Computed values

r²SCAN predicts that Sr8Sn2Si (#12) has a states at Fermi level with spin-orbit coupling of 0.35 per eV per atom.